Calculated properties

compound; space group; system; method; remark; average length of the lead–sulfur bonds in this structure [Å]; average length of the scandium–sulfur bonds in this structure [Å]
Sc₀.₅Pb₀.₅S; Fm3̄m; random solid solution; r2SCAN+rVV10; The cell didn't keep the structure that is given, since its atoms moved up to 1.8 Å from their sites and it was strained by 10%, so its values are those of a distorted form; 3.39; 2.76